{"compound": "Zn3CdO4", "space_group": "Pmn21", "method": "DFT (r2SCAN)", "% change in a per 1% change in cell volume": 0.32, "percent change in lattice parameter b per 1% change in volume": 0.33, "percentage lattice strain Δc/c at 1% volume dilatation": 0.35}
{"compound": "Cu4Er3Si4", "space_group": "Immm", "method": "DFT (r2SCAN)", "% change in a per 1% change in cell volume": 0.31, "percent change in lattice parameter b per 1% change in volume": 0.35, "percentage lattice strain Δc/c at 1% volume dilatation": 0.33}
{"compound": "SrHCl", "space_group": "P4/nmm", "method": "DFT (r2SCAN)", "% change in a per 1% change in cell volume": 0.30, "percentage lattice strain Δc/c at 1% volume dilatation": 0.41}
{"compound": "VY2O5", "space_group": "P212121", "method": "r2SCAN+U", "% change in a per 1% change in cell volume": 0.18, "percent change in lattice parameter b per 1% change in volume": 0.44, "percentage lattice strain Δc/c at 1% volume dilatation": 0.38}
{"compound": "Co2Ca3O6", "space_group": "C2/c", "method": "r2SCAN+U", "% change in a per 1% change in cell volume": 0.31, "percent change in lattice parameter b per 1% change in volume": 0.34, "percentage lattice strain Δc/c at 1% volume dilatation": 0.36}
{"compound": "Al2SrGe2", "space_group": "P-3m1", "method": "DFT (r2SCAN)", "% change in a per 1% change in cell volume": 0.31, "percentage lattice strain Δc/c at 1% volume dilatation": 0.39}
{"compound": "beta-TaLi3O4", "method": "DFT (r2SCAN)", "% change in a per 1% change in cell volume": 0.37, "percent change in lattice parameter b per 1% change in volume": 0.37, "percentage lattice strain Δc/c at 1% volume dilatation": 0.25}
{"compound": "AgZn2GaS4", "space_group": "I-42m", "method": "DFT (r2SCAN)", "% change in a per 1% change in cell volume": 0.32, "percentage lattice strain Δc/c at 1% volume dilatation": 0.35}
{"compound": "Cu3Sr2O5", "space_group": "Immm", "method": "DFT (r2SCAN)", "% change in a per 1% change in cell volume": 0.54, "percent change in lattice parameter b per 1% change in volume": 0.16, "percentage lattice strain Δc/c at 1% volume dilatation": 0.30}
{"compound": "Al2CS", "space_group": "I-42d", "method": "DFT (r2SCAN)", "% change in a per 1% change in cell volume": 0.34, "percentage lattice strain Δc/c at 1% volume dilatation": 0.32}
{"compound": "VSiF6", "space_group": "R-3", "method": "r2SCAN+U", "% change in a per 1% change in cell volume": 0.50, "percentage lattice strain Δc/c at 1% volume dilatation": -0.01}
{"compound": "PtZnF6", "space_group": "R-3", "method": "DFT (r2SCAN)", "% change in a per 1% change in cell volume": 0.51, "percentage lattice strain Δc/c at 1% volume dilatation": -0.02}
{"compound": "Ti3Sn", "space_group": "Cmcm", "method": "DFT (r2SCAN)", "% change in a per 1% change in cell volume": 0.32, "percent change in lattice parameter b per 1% change in volume": 0.37, "percentage lattice strain Δc/c at 1% volume dilatation": 0.31}
{"compound": "HfP2", "space_group": "Pnma", "method": "DFT (r2SCAN)", "% change in a per 1% change in cell volume": 0.36, "percent change in lattice parameter b per 1% change in volume": 0.36, "percentage lattice strain Δc/c at 1% volume dilatation": 0.28}